{"compound": "ZnGaAl", "space_group": "I4mm", "method": "DFT (r2SCAN)", "Ga quadrupolar coupling constant C_Q (absolute value) [MHz]": 5.00, "maximum gallium nuclear quadrupole resonance (NQR) frequency [MHz]": 2.50, "principal EFG component V_zz at the Al site [×10²¹ V/m²]": 0.52, "(V_xx − V_yy)/V_zz at the Al site": 0.00, "Al quadrupolar coupling constant C_Q (absolute value) [MHz]": 1.85, "maximum aluminum nuclear quadrupole resonance (NQR) frequency [MHz]": 0.556}
{"compound": "Sc2VAuN", "space_group": "#123", "method": "DFT (r2SCAN)", "V quadrupolar coupling constant C_Q (absolute value) [MHz]": 12.3, "maximum vanadium nuclear quadrupole resonance (NQR) frequency [MHz]": 2.64, "principal EFG component V_zz at the N site [×10²¹ V/m²]": -1.78, "(V_xx − V_yy)/V_zz at the N site": 0.09, "N quadrupolar coupling constant C_Q (absolute value) [MHz]": 0.880, "maximum nitrogen nuclear quadrupole resonance (NQR) frequency [MHz]": 0.679}
{"compound": "SrIr2GeSi", "space_group": "#107", "method": "DFT (r2SCAN)", "Ge quadrupolar coupling constant C_Q (absolute value) [MHz]": 15.4, "maximum germanium nuclear quadrupole resonance (NQR) frequency [MHz]": 2.57, "principal EFG component V_zz at the Si site [×10²¹ V/m²]": 2.85, "(V_xx − V_yy)/V_zz at the Si site": 0.00}
{"compound": "Cs2NaSnSb2", "space_group": "#72", "method": "r2SCAN+rVV10", "Sb quadrupolar coupling constant C_Q (absolute value) [MHz]": 347, "maximum antimony nuclear quadrupole resonance (NQR) frequency [MHz]": 95.6}
{"compound": "La5Ni2As", "space_group": "I4/mcm", "method": "DFT (r2SCAN)", "As quadrupolar coupling constant C_Q (absolute value) [MHz]": 25.4, "maximum arsenic nuclear quadrupole resonance (NQR) frequency [MHz]": 12.7}
{"compound": "K2ZrF6", "space_group": "#15", "method": "DFT (r2SCAN)", "Zr quadrupolar coupling constant C_Q (absolute value) [MHz]": 44.9, "maximum zirconium nuclear quadrupole resonance (NQR) frequency [MHz]": 12.2}
{"compound": "HfTi6In", "space_group": "Amm2", "method": "DFT (r2SCAN)", "In quadrupolar coupling constant C_Q (absolute value) [MHz]": 13.3, "maximum indium nuclear quadrupole resonance (NQR) frequency [MHz]": 2.21}
{"compound": "Mg2InSn3", "space_group": "#65", "method": "DFT (r2SCAN)", "In quadrupolar coupling constant C_Q (absolute value) [MHz]": 116, "maximum indium nuclear quadrupole resonance (NQR) frequency [MHz]": 18.7}
{"compound": "Cu2PdAlSe4", "space_group": "#121", "method": "DFT (r2SCAN)", "Al quadrupolar coupling constant C_Q (absolute value) [MHz]": 1.91, "maximum aluminum nuclear quadrupole resonance (NQR) frequency [MHz]": 0.572, "principal EFG component V_zz at the Se site [×10²¹ V/m²]": 6.74, "(V_xx − V_yy)/V_zz at the Se site": 0.98}
{"compound": "K2BaGeSe4", "space_group": "#121", "method": "r2SCAN+rVV10", "Ba quadrupolar coupling constant C_Q (absolute value) [MHz]": 86.1, "maximum barium nuclear quadrupole resonance (NQR) frequency [MHz]": 43.1, "principal EFG component V_zz at the Ge site [×10²¹ V/m²]": 0.38, "(V_xx − V_yy)/V_zz at the Ge site": 0.00, "Ge quadrupolar coupling constant C_Q (absolute value) [MHz]": 1.80, "maximum germanium nuclear quadrupole resonance (NQR) frequency [MHz]": 0.300}
{"compound": "Ta6GaAl", "space_group": "#148", "method": "DFT (r2SCAN)", "Ga quadrupolar coupling constant C_Q (absolute value) [MHz]": 3.17, "maximum gallium nuclear quadrupole resonance (NQR) frequency [MHz]": 1.59, "principal EFG component V_zz at the Al site [×10²¹ V/m²]": 0.56, "(V_xx − V_yy)/V_zz at the Al site": 0.00, "Al quadrupolar coupling constant C_Q (absolute value) [MHz]": 1.98, "maximum aluminum nuclear quadrupole resonance (NQR) frequency [MHz]": 0.595}
{"compound": "LaNi3CuZn", "space_group": "#10", "method": "DFT (r2SCAN)", "Cu quadrupolar coupling constant C_Q (absolute value) [MHz]": 29.0, "maximum copper nuclear quadrupole resonance (NQR) frequency [MHz]": 15.4, "principal EFG component V_zz at the Zn site [×10²¹ V/m²]": 6.76, "(V_xx − V_yy)/V_zz at the Zn site": 0.69, "Zn quadrupolar coupling constant C_Q (absolute value) [MHz]": 19.9, "maximum zinc nuclear quadrupole resonance (NQR) frequency [MHz]": 5.55}
{"compound": "Ca2Ag4Zn3Al", "space_group": "#115", "method": "DFT (r2SCAN)", "Al quadrupolar coupling constant C_Q (absolute value) [MHz]": 5.51, "maximum aluminum nuclear quadrupole resonance (NQR) frequency [MHz]": 1.65}
{"compound": "SrAu2Ga2", "space_group": "#139", "method": "DFT (r2SCAN)", "Ga quadrupolar coupling constant C_Q (absolute value) [MHz]": 3.60, "maximum gallium nuclear quadrupole resonance (NQR) frequency [MHz]": 1.80}
{"compound": "NiZrTeO6", "space_group": "#163", "method": "r2SCAN+U", "Zr quadrupolar coupling constant C_Q (absolute value) [MHz]": 46.4, "maximum zirconium nuclear quadrupole resonance (NQR) frequency [MHz]": 13.9, "principal EFG component V_zz at the Te site [×10²¹ V/m²]": 2.40, "(V_xx − V_yy)/V_zz at the Te site": 0.00, "principal EFG component V_zz at the O site [×10²¹ V/m²]": 11.0, "(V_xx − V_yy)/V_zz at the O site": 0.49}
{"compound": "MoMn2", "space_group": "Fd-3m", "method": "DFT (r2SCAN)", "Mn quadrupolar coupling constant C_Q (absolute value) [MHz]": 7.06, "maximum manganese nuclear quadrupole resonance (NQR) frequency [MHz]": 2.00}
{"compound": "Ba2NiRhZn6", "space_group": "#166", "method": "DFT (r2SCAN)", "Ni quadrupolar coupling constant C_Q (absolute value) [MHz]": 15.6, "maximum nickel nuclear quadrupole resonance (NQR) frequency [MHz]": 7.82, "principal EFG component V_zz at the Rh site [×10²¹ V/m²]": 0.25, "(V_xx − V_yy)/V_zz at the Rh site": 0.50, "principal EFG component V_zz at the Zn site [×10²¹ V/m²]": -11.3, "(V_xx − V_yy)/V_zz at the Zn site": 0.09}
{"compound": "CrPt6Zn", "space_group": "P4/mmm", "method": "DFT (r2SCAN)", "Zn quadrupolar coupling constant C_Q (absolute value) [MHz]": 1.08, "maximum zinc nuclear quadrupole resonance (NQR) frequency [MHz]": 0.324}
{"compound": "Cs2TiSeS2", "space_group": "Cmcm", "method": "r2SCAN+rVV10", "Ti quadrupolar coupling constant C_Q (absolute value) [MHz]": 14.7, "maximum titanium nuclear quadrupole resonance (NQR) frequency [MHz]": 3.06, "principal EFG component V_zz at the Se site [×10²¹ V/m²]": -0.73, "(V_xx − V_yy)/V_zz at the Se site": 0.19, "principal EFG component V_zz at the S site [×10²¹ V/m²]": -1.85, "(V_xx − V_yy)/V_zz at the S site": 0.91}
{"compound": "Rb2BaSrBr6", "space_group": "#14", "method": "r2SCAN+rVV10", "Ba quadrupolar coupling constant C_Q (absolute value) [MHz]": 8.15, "maximum barium nuclear quadrupole resonance (NQR) frequency [MHz]": 4.55, "principal EFG component V_zz at the Sr site [×10²¹ V/m²]": 0.89, "(V_xx − V_yy)/V_zz at the Sr site": 0.43, "Sr quadrupolar coupling constant C_Q (absolute value) [MHz]": 6.53, "maximum strontium nuclear quadrupole resonance (NQR) frequency [MHz]": 1.07}
{"compound": "C14H14F6N2O6S2", "space_group": "P-1", "method": "r2SCAN+rVV10", "S quadrupolar coupling constant C_Q (absolute value) [MHz]": 4.64, "maximum sulfur nuclear quadrupole resonance (NQR) frequency [MHz]": 2.42}
{"compound": "KBa2InI6", "space_group": "#146", "method": "r2SCAN+rVV10", "In quadrupolar coupling constant C_Q (absolute value) [MHz]": 14.5, "maximum indium nuclear quadrupole resonance (NQR) frequency [MHz]": 2.42}
{"compound": "La5Mg2Al", "space_group": "#139", "method": "DFT (r2SCAN)", "Al quadrupolar coupling constant C_Q (absolute value) [MHz]": 1.17, "maximum aluminum nuclear quadrupole resonance (NQR) frequency [MHz]": 0.350}
{"compound": "Y2MgZrN", "space_group": "#123", "method": "DFT (r2SCAN)", "N quadrupolar coupling constant C_Q (absolute value) [MHz]": 0.546, "maximum nitrogen nuclear quadrupole resonance (NQR) frequency [MHz]": 0.410}
{"compound": "V3Mo2Pd", "space_group": "#123", "method": "DFT (r2SCAN)", "Pd quadrupolar coupling constant C_Q (absolute value) [MHz]": 67.0, "maximum palladium nuclear quadrupole resonance (NQR) frequency [MHz]": 20.1}
{"compound": "PdAuBi", "space_group": "#107", "method": "DFT (r2SCAN)", "Bi quadrupolar coupling constant C_Q (absolute value) [MHz]": 185, "maximum bismuth nuclear quadrupole resonance (NQR) frequency [MHz]": 30.8}
{"compound": "Cs2RbCu2Br6", "space_group": "#2", "method": "r2SCAN+U+rVV10", "Rb quadrupolar coupling constant C_Q (absolute value) [MHz]": 14.2, "maximum rubidium nuclear quadrupole resonance (NQR) frequency [MHz]": 7.29, "principal EFG component V_zz at the Cu site [×10²¹ V/m²]": -7.90, "(V_xx − V_yy)/V_zz at the Cu site": 0.06, "Cu quadrupolar coupling constant C_Q (absolute value) [MHz]": 42.0, "maximum copper nuclear quadrupole resonance (NQR) frequency [MHz]": 21.0}
{"compound": "SrScIn", "space_group": "#129", "method": "DFT (r2SCAN)", "Sc quadrupolar coupling constant C_Q (absolute value) [MHz]": 12.7, "maximum scandium nuclear quadrupole resonance (NQR) frequency [MHz]": 2.72, "principal EFG component V_zz at the In site [×10²¹ V/m²]": 9.90, "(V_xx − V_yy)/V_zz at the In site": 0.00, "In quadrupolar coupling constant C_Q (absolute value) [MHz]": 185, "maximum indium nuclear quadrupole resonance (NQR) frequency [MHz]": 30.8}
{"compound": "Pd8Ga2S", "space_group": "#12", "method": "DFT (r2SCAN)", "S quadrupolar coupling constant C_Q (absolute value) [MHz]": 2.14, "maximum sulfur nuclear quadrupole resonance (NQR) frequency [MHz]": 1.07}
{"compound": "Ba3In(BO3)3", "space_group": "R-3", "method": "DFT (r2SCAN)", "B quadrupolar coupling constant C_Q (absolute value) [MHz]": 2.63, "maximum boron nuclear quadrupole resonance (NQR) frequency [MHz]": 1.32}
{"compound": "TaIr2Zn", "space_group": "Pmmm", "method": "DFT (r2SCAN)", "Zn quadrupolar coupling constant C_Q (absolute value) [MHz]": 5.73, "maximum zinc nuclear quadrupole resonance (NQR) frequency [MHz]": 1.71}
{"compound": "BaCaSi4", "space_group": "#55", "method": "DFT (r2SCAN)", "Ca quadrupolar coupling constant C_Q (absolute value) [MHz]": 0.982, "maximum calcium nuclear quadrupole resonance (NQR) frequency [MHz]": 0.209}